Simulation summary

Calculations on ScPt2B (P6222) with DFT-r2SCAN yield a density of 12.29 g/cm³, a cohesive energy of 6.40 eV/atom and a states at Fermi level of 0.161 per eV per atom.
Calculations on CS2 (P42/mnm) (at 6 GPa) with G0W0+BSE yield a binding energy of the lowest direct exciton of 0.783 eV, an energy of the lowest bright exciton of 3.251 eV and a refractive index at 589 nm with excitons of 2.398.
Calculations on AlKSeTe (P21) with DFT (LDA) (remark: doubtful: it includes the strain energy of another functional's geometry) yield an energy relative to the I212121 order of -16.96 meV/atom.
Calculations on ScLu3O6 (R-3) with DFT-HSE06 yield a calculated least direct gap of 5.95 eV, a calculated band gap with spin-orbit coupling of 5.92 eV and a calculated least direct gap with spin-orbit coupling of 5.92 eV.
Calculations on an AlNaK2P2(010) slab (Ibam) (K-terminated, with P beneath, from the bulk band edges) with r2SCAN+rVV10 yield a surface electron affinity of -0.13 eV.
With MS2, we obtain for Tl2SiCl6 (Fm-3m) a calculated band gap of 3.46 eV.
Calculations on Mg5CaAs4 (P-3m1) with DFT-r2SCAN yield a rms displacement at 298 K (Ca, c) of 0.097 Å, a rms displacement at 298 K (Ca, perpendicular to c) of 0.100 Å, a rms displacement at 298 K (Mg, c) of 0.109 Å, a rms displacement at 298 K (Mg, perpendicular to c) of 0.110 Å, a rms displacement at 298 K (As, c) of 0.090 Å and a rms displacement at 298 K (As, perpendicular to c) of 0.092 Å.
With DFT-PBEsol, we obtain for Be2Mg2SeTe3 (R3m) a mean electron effective mass of 0.37 electron masses.